Calculated properties

PBEsol run on Al2GaInP4 (P-42m, no. 111) finished: conventional cell volume (8 atoms) = 172.0 Å³
r2SCAN run on WV2Nb (P4/mmm, no. 123) finished: unit cell volume = 60.28 Å³, number of atoms in the cell = 4, volume per atom = 15.07 Å³
r2SCAN+rVV10 run on BiBaO2Cl (Cmcm, no. 63) finished: unit cell volume = 430.2 Å³, number of formula units Z = 4, volume per atom = 21.51 Å³
PBEsol run on SnRuSr2O6 (I4/m, no. 87) finished: volume of the conventional unit cell (Z = 2) = 252.4 Å³
r2SCAN run on MgW2Rh9 (P4/mmm) finished: unit cell volume (Z = 1) = 169.9 Å³
HSE06 run on TlMgSbCl6 (P312, no. 149) finished: cell volume = 283.2 Å³, number of formula units Z = 1
PBEsol run on TaCr2 (Fd-3m) finished: cell volume V (24 atoms) = 322.4 Å³, volume per atom = 13.43 Å³
r2SCAN+D3(BJ)-ATM run on NaO (P-6m2, no. 187) finished: unit cell volume (4 atoms) = 49.15 Å³
r2SCAN run on Zn2SnHgTe4 (C2/m, no. 12) finished: conventional cell volume = 426.2 Å³, number of atoms in the cell = 16
HSE06 run on Ni5O6 (C2/m, no. 12) finished: cell volume V = 210.3 Å³, number of atoms in the cell = 22
r2SCAN+U run on Sn2NiNa2O6 (C2/m, no. 12) finished: unit cell volume (Z = 2) = 276.1 Å³
r2SCAN run on PtGd3 (Pnma, no. 62) finished: unit-cell volume (16 atoms) = 462.6 Å³, volume per atom = 28.91 Å³